* tetragonal GaPd5As (space group P4/mmm, tetragonal): DFT-PBEsol volume of the conventional unit cell (7 atoms) 105.7 Å³
* BaSr2CaMg4Co4Ga8 (space group I4/mmm): DFT-r2SCAN volume of the conventional unit cell 820.6 Å³, number of atoms in the cell 40
* cubic AgLaSrGe (space group F-43m, cubic): WC volume of the conventional unit cell 424.1 Å³, number of formula units Z 4
* orthorhombic Rh5Pd3Ta (space group Imm2, orthorhombic): DFT-r2SCAN volume of the conventional unit cell 259.4 Å³, number of atoms in the cell 18
* Ti5W (space group P4/mmm): DFT-PBEsol volume of the conventional unit cell 98.30 Å³, number of atoms in the cell 6
* orthorhombic Mo2ZrHfSi2 (space group Pmn21, orthorhombic): DFT-HSE06 volume of the conventional unit cell 198.2 Å³, number of formula units Z 2
* rock-salt AlN: PW91 volume of the conventional unit cell 67.59 Å³, number of formula units Z 4, volume per atom 8.449 Å³
* tetragonal Hg2Cu2O5 (space group I41/a, tetragonal): r2SCAN+rVV10 volume of the conventional unit cell (36 atoms) 465.1 Å³